First-principles data

Ag<sub>6</sub>In<sub>2</sub>BiSb in P-6m2 by MACE-MPA-0 (machine-learned potential) → formation enthalpy 0.1 eV/atom
ZrCo<sub>2</sub>P<sub>2</sub>, thin (100)-oriented layer, around 7 Å in thickness, indices relative to the ordered structure's axes, outermost Co exchanged for Cu by HSE12 → electronic DOS in a window of about ±0.2 eV centered on the Fermi energy 0.317 states/eV per atom
In<sub>2</sub>SbAs (110) surface in I-42d by r²SCAN+rVV10 → E<sub>vac</sub> − E<sub>VBM</sub> 4.9 eV
AgGa2AsSe2 in I-4m2, temperature: 600, carriers: electrons, doping: 19 by r2SCAN → AMSET n-type PF_best/PF_worst at 600 K and the optimal doping for the best axis 1.5, zT_max (n-type, 600 K, assumed κ<sub>lat</sub>) 0.28, CBM deformation potential E<sub>def</sub> 5.7 eV, ε<sub>inf</sub> specified in the AMSET settings 9.5, static relative permittivity supplied to AMSET 12.3
Sb2O3 in P63mc by PBEsol → m<sub>e</sub>* 0.40 mₑ
HP-LaPdSn (10-10) surface, terminated by La over Pd by r2SCAN → scalar surface stress ½ Tr f (positive if tensile) 1.2 N/m
C17H14Cl2O4 in P-1 by r²SCAN+rVV10 → theoretical energy gap 4.2 eV
Sc12In3Ga in P4/mmm by r2SCAN → mean net atomic charge of Sc from Bader analysis 0.86 e, mean net atomic charge of In from Bader analysis -2.43 e, mean net atomic charge of Ga from Bader analysis -2.39 e
Cu(AsF<sub>6</sub>)<sub>2</sub> in P-1, T = 300 K by r²SCAN+rVV10 → phonon frequency at which cumulative κ<sub>lat</sub> reaches 50% of the total 49 cm^-1, phonon frequency at which cumulative κ<sub>lat</sub> reaches 90% of the total 253 cm^-1
Na<sub>2</sub>Li<sub>3</sub>FeO<sub>4</sub> in Pnnm by r²SCAN+U → Pugh ratio (K/G) 1.60, v<sub>l</sub> 6.89 km/s, S-wave velocity V<sub>S</sub> 4.03 km/s, Debye sound velocity v<sub>D</sub> 4.46 km/s, characteristic Debye temperature Θ 604 K, minimum phonon thermal conductivity 1.7 W m⁻¹ K⁻¹
SrMn<sub>2</sub>(P<sub>2</sub>O<sub>7</sub>)<sub>2</sub> in P-1, T = 300 K by r²SCAN+U → single-grain lattice thermal conductivity κ<sub>l</sub> (a axis, 100 nm grain) 2.6 W m⁻¹ K⁻¹, single-grain lattice thermal conductivity κ<sub>l</sub> (b axis, 100 nm grain) 2.3 W m⁻¹ K⁻¹, lattice thermal conductivity along the c axis within a single 100 nm grain 1.8 W m⁻¹ K⁻¹
Rb<sub>4</sub>CuHg<sub>3</sub>F<sub>12</sub> in I4/mmm by r2SCAN → E_above_hull 18 meV per atom, E<sub>coh</sub> per atom 3.15 eV/atom, density 5.80 g/cm3, heat of formation with spin-orbit effects included -2.200 eV/atom
V<sub>4</sub>GeC<sub>2</sub>Sb in P-6m2 by r2SCAN → Fermi-level density of states 0.46 per eV per atom
Sc<sub>4</sub>PtAu<sub>2</sub>Zn in R-3m by r2SCAN → N(E<sub>F</sub>) with SOC 0.57 per eV per atom
interface of silicon with SiGe (Ge content 50%) (substrate: Si(001)) by HSE06 + SOC → conduction-band edge of Si<sub>0.5</sub>Ge<sub>0.5</sub> above that of Si 0.180 eV, valence-band edge of Si above that of Si<sub>0.5</sub>Ge<sub>0.5</sub> -0.522 eV, theoretical band gap of Si 1.123 eV, theoretical band gap of Si<sub>0.5</sub>Ge<sub>0.5</sub> 0.781 eV; vs lab value: the interface of Si with Si0.5Ge0.5: conduction band offset = 165 meV (Si0.5Ge0.5's edge is the higher, film, strain-symmetrized pseudomorphic superlattice, approximate, temperature-dependent I-V transport), valence band offset = 360 meV (Si0.5Ge0.5's edge is the higher, film, strained, on unstrained Si (y = 0), error 60 meV, in situ x-ray photoemission)
Mg<sub>6</sub>InGa in P4/mmm by r2SCAN → mean atoms-in-molecules (AIM) basin volume for Mg 10.7 Å³, mean atoms-in-molecules (AIM) basin volume for In 53.4 Å³, mean atoms-in-molecules (AIM) basin volume for Ga 51.8 Å³